Simulation summary

Q: What does DFT-r2SCAN give for CuGaO$_{8}$S$_{2}$ (space group C2/m, no. 12)?
A: The ε$_{inf}$ is 2.81, the ionic dielectric constant is 3.93, the refractive index is 1.68, the birefringence is 0.058, the electronic zero-frequency reflectivity R(0) is 0.064 and the electronic polarizability volume is 13.6 Å³ per formula unit.